Fe<sub>6</sub>CoAl [P4/mmm] by r²SCAN -> C<sub>abs</sub>/V of a small sphere in water (400–700 nm) 16 μm²/μm³, C<sub>abs</sub>/V of a small sphere in water (700–1350 nm) 5.0 μm²/μm³
K<sub>2</sub>B<sub>4</sub>O<sub>7</sub> [P-1] by r²SCAN -> shear modulus 24.8 GPa, modulus of elasticity in tension 63.3 GPa, Poisson's ratio 0.28, mass density 2.50 g cm⁻³, bulk modulus (K) 46.2 GPa, universal anisotropy 1.5
Y<sub>5</sub>RuRh<sub>2</sub> [Pbam] by r²SCAN -> average Bader charge of Y 1.45 e, average Bader charge of Ru -2.66 e, average Bader charge of Rh -2.29 e
La<sub>3</sub>As<sub>4</sub> [I-43d] by r²SCAN -> mass density 6.37 g cm⁻³, energy above the convex hull of competing phases 220 meV per atom, atomization energy per atom 4.69 eV/atom, total DOS at the Fermi energy 0.68 per eV per atom
YSi<sub>3</sub> [I4/mmm] by r²SCAN -> pressure coefficient of the highest-frequency mode 3.8 cm-1/GPa, mode Grüneisen parameter of the highest-frequency phonon 0.87, lowest mode Grüneisen constant from 50 cm-1 upwards 0.27, bulk modulus 92 GPa
Au<sub>2</sub>ZrOSe<sub>4</sub> [P1] by r²SCAN+rVV10 -> mass density 7.10 g cm⁻³, energy above the convex hull of competing phases 58 meV per atom, atomization energy per atom 4.42 eV/atom
TaGeSb [P4/nmm] by PET-OMAD-S (machine-learned potential) -> formation enthalpy -0.27 eV/atom
η-Mn<sub>3</sub>N<sub>2</sub> by r²SCAN -> equilibrium crystal shape (ECS) elongation 1.21, flatness of the Wulff polyhedron 1, Wulff-shape surface energy Σγ_hkl A<sub>hkl</sub>/ΣA_hkl 1.07 J/m^2